Computed values

When O4SiW in I4_1md, #109 (same cell size and shape as RuWO4) is calculated with DFT (PBEsol), the near-Fermi-level density of states (DOS, window half-width ≈ 0.4 eV) is 0.588 states/eV per atom. We ran DFT (r2SCAN) on fluorine incorporated on the oxygen sublattice (site 1 of 2) in Nb4O5 in P4_2/nmc, #137 (sublattice concentration 1/20) and found that its near-Fermi-level density of states (DOS, window half-width ≈ 0.4 eV) is 0.254 states/eV per atom. When CuHf4Pd in Cmmm, #65 is calculated with DFT (LDA), the near-Fermi-level density of states (DOS, window half-width ≈ 0.4 eV) is 0.629 states/eV per atom. When B4C2RhRu3Y2 in C222, #21 is calculated with DFT (LDA) (remark: doubtful: the average over energy may be far from the value at the Fermi level itself, and can even change the other way), the near-Fermi-level density of states (DOS, window half-width ≈ 0.4 eV) is 0.695 states/eV per atom. When a neutral yttrium-site vacancy in AlSiY in P31m, #157 (54-atom supercell) is calculated with DFT (r2SCAN), the near-Fermi-level density of states (DOS, window half-width ≈ 0.4 eV) is 0.395 states/eV per atom. When cadmium incorporated on the manganese sublattice (next to 6 Co and 2 Mn) in Co3Mn4 in R-3, #148 (sublattice concentration 1/16) is calculated with DFT (PBEsol) (remark: doubtful), the near-Fermi-level density of states (DOS, window half-width ≈ 0.4 eV) is 0.797 states/eV per atom, the spin polarization near the Fermi level is 55.52 %, the net magnetic moment of the simulation cell (spin only) is 47.02 μB and the maximum spin magnetic moment on a single atom is 2.735 μB. We ran r²SCAN+D3(BJ)+SOC on a neutral molybdenum-site vacancy in MoV3 in Fm-3m, #225 (32-atom supercell) and found that its near-Fermi-level density of states (DOS, window half-width ≈ 0.4 eV) is 1.284 states/eV per atom. When CoNbTa in P4/nbm, #125 (2/2 SL) is calculated with DFT (r2SCAN), the near-Fermi-level density of states (DOS, window half-width ≈ 0.4 eV) is 0.899 states/eV per atom.